Computed values

compound	space group	system	method	remark	result	measured
triclinic Nd2Mn3Sb4S12	P-1	-	DFT (r2SCAN)	-	net moment without 4f moments 0.00 μB per formula unit	-
Hf2GeN4	Pnma	-	DFT (r2SCAN)	-	calculated least direct gap 2.23 eV	-
trigonal BiSF	P3m1	-	rVV10	without LO-TO splitting	highest zone-center phonon frequency 271 cm-1	-
triclinic AlVO3	P-1	-	r²SCAN+U	-	bulk over shear modulus 2.09; longitudinal sound speed 9.36 km/s; transverse sound speed 5.06 km/s; mean sound speed 5.65 km/s; Debye temperature 798 K; minimum lattice thermal conductivity 2.4 W/(m K)	-
monoclinic MgSn2	C2/m	-	DFT-LDA	-	volume 24.3 Å³/atom	-
monoclinic AgSeS	P2/m	-	DFT (r2SCAN)	-	wavelength (dip in reflectance) 460 nm; reflectance (dip in reflectance) 13 %	-
Fm-3m ThSe(100) on R-3m Cs2O(0001)	-	-	r²SCAN+rVV10	this method failed a lab check: work of separation	work of separation 0.322 J/m²	-
rhombohedral LiLuTe2	R-3m	-	rSCAN	doubtful: it includes the strain energy of another functional's geometry	formation energy -1.45 eV/atom	-
Ba2Ag2F7	C2/m	-	DFT (r2SCAN)	-	effective density of valence states at 300 K 2.4e+20 per cm³; distance to the next valence band of its spin 0.48 eV; distance to the valence top of the other spin 0.25 eV	-
Co2VGa	Fm-3m	-	vdW-DF2	-	net magnetic moment 0.50 μB/atom	saturation moment per atom = 0.48 μB (L2_1 Heusler)
hexagonal Y10Ge3Bi3	P-62m	-	DFT (r2SCAN)	-	volume 27.1 Å³/atom	-
cubic Ca4As2Se	Fd-3m	evaluated at temperature T = 300 K	r²SCAN+rVV10	-	frequency below which heat is carried in 100 nm grains (50%) 56 cm-1; frequency below which heat is carried in 100 nm grains (90%) 129 cm-1	-
monoclinic CdZn2O3	Cc	-	DFT (r2SCAN)	-	energy above hull 47 meV/atom; cohesive energy 3.55 eV/atom; density 6.15 g/cm³	-
CuTaWSe4	Pmn21	temperature: 300	DFT (r2SCAN)	-	lattice thermal conductivity in its best direction at 300 K by the Boltzmann equation in r2SCAN 13.06 W/(m K); mean lattice thermal conductivity with one isotope of each element at 300 K by the Boltzmann equation in r2SCAN 9.85 W/(m K); share of the heat-carrying phonons' scattering that is by four-phonon collisions at 300 K by the Boltzmann equation in r2SCAN 5.0 %; free path beyond which half of the heat is carried at 300 K by the Boltzmann equation in r2SCAN 131.6 nm; lattice thermal conductivity along a at 300 K by the Boltzmann equation in r2SCAN 13.06 W/(m K); lattice thermal conductivity along b at 300 K by the Boltzmann equation in r2SCAN 12.44 W/(m K)	-
NaInHfCl6	P-31c	-	r²SCAN+rVV10	-	mean Bader basin volume (Na) 9.1 Å³; mean Bader basin volume (In) 30.8 Å³; mean Bader basin volume (Hf) 11.5 Å³; mean Bader basin volume (Cl) 34.0 Å³	-
orthorhombic Na3Y(CO3)3	Ama2	-	DFT (r2SCAN)	-	electronic permittivity 2.50; ionic permittivity 4.52; refractive index 1.58; birefringence 0.048; reflectance below the gap 0.051; electronic polarisability 15.0 Å³ per formula unit	-
orthorhombic La5IrAg2	Pbam	-	DFT (r2SCAN)	-	states at the Fermi level 1.05 per eV per atom	-
orthorhombic V2Al	Cmcm	-	r²SCAN+D3(BJ)-ATM	-	density of states within about 0.2 eV of the Fermi level 0.807 states/eV per atom	-
stannite Ag2CdGeSe4	I-42m	N on Se's site	r²SCAN+rVV10 with HSE06 band edges	-	unpaired electrons (charge 0) 1; unpaired electrons (charge -1) 0.00	-
CaBiGaB2O7	Cmm2	holes	r²SCAN with spin–orbit coupling	-	highest power factor over relaxation time (300 K) 6.2 ×10¹⁰ W/(m K² s); highest power factor over relaxation time (600 K) 8.7 ×10¹⁰ W/(m K² s); highest power factor over relaxation time (900 K) 9.3 ×10¹⁰ W/(m K² s)	-
wurtzite-stannite Cu2ZnGeS4	Pmn2_1	-	DFT (r2SCAN)	-	elastic constant (C44) 31.6 GPa; elastic constant (C55) 31.1 GPa; elastic constant (C66) 34.9 GPa	-
monoclinic Ba4Au2N	P2_1/m	-	DFT (r2SCAN)	-	states at the Fermi level 0.60 per eV per atom	-
monoclinic Tl2BiFeO6	C2/c	-	hybrid DFT (HSE06)	-	sizes of the largest moments within atomic spheres (Fe) 4.03 μB	-
tetragonal Ta2VO6	P4_2/mnm	-	r²SCAN+U	-	net magnetic moment 0.00 μB/atom	-